Calculated properties

| Formula | Space group | Theory | Result |
|---|---|---|---|
| Al6La2PdSi4 | R-3m | r²SCAN | elastic tensor component C11 157 GPa; elastic tensor component C12 48.9 GPa; elastic tensor component C13 51.2 GPa; elastic tensor component C33 152 GPa; elastic tensor component C44 42.2 GPa; elastic tensor component C14 12.6 GPa |
| La2ScSnC | P4/mmm | r²SCAN | elastic tensor component C11 148 GPa; elastic tensor component C12 23.0 GPa; elastic tensor component C13 44.4 GPa; elastic tensor component C33 152 GPa; elastic tensor component C44 55.5 GPa; elastic tensor component C66 26.1 GPa |
| B4Eu4F2O11 | C2/c | r²SCAN | elastic tensor component C44 69.2 GPa; elastic tensor component C55 59.9 GPa; elastic tensor component C66 64.3 GPa; elastic tensor component C15 -19.6 GPa; elastic tensor component C25 -6.1 GPa; elastic tensor component C35 -7.9 GPa |
| Au2In5Sc4 | P2/m | r²SCAN | elastic tensor component C11 127 GPa; elastic tensor component C12 49.3 GPa; elastic tensor component C13 60.6 GPa; elastic tensor component C22 108 GPa; elastic tensor component C23 56.1 GPa; elastic tensor component C33 144 GPa |
| Cs2(C6HO4Cl2)2(C6H2O4Cl2)·6H2O | P-1 | r2SCAN+rVV10 | elastic tensor component C11 47.7 GPa; elastic tensor component C12 15.3 GPa; elastic tensor component C13 12.2 GPa; elastic tensor component C22 55.9 GPa; elastic tensor component C23 10.6 GPa; elastic tensor component C33 27.8 GPa |
| Mg30CdZnO32 | P4/mmm | r²SCAN | elastic tensor component C11 302 GPa; elastic tensor component C12 99.1 GPa; elastic tensor component C13 98.9 GPa; elastic tensor component C33 301 GPa; elastic tensor component C44 147 GPa; elastic tensor component C66 148 GPa |
| C6H6CuN2O4 | C2/c | r2SCAN+rVV10 | elastic tensor component C44 20.7 GPa; elastic tensor component C55 19.2 GPa; elastic tensor component C66 12.0 GPa; elastic tensor component C15 8.1 GPa; elastic tensor component C25 3.7 GPa; elastic tensor component C35 -1.5 GPa |
| RbS8V5 | Cm | r²SCAN | elastic tensor component C44 47.2 GPa; elastic tensor component C55 34.7 GPa; elastic tensor component C66 46.0 GPa; elastic tensor component C15 -0.9 GPa; elastic tensor component C25 7.3 GPa; elastic tensor component C35 12.9 GPa |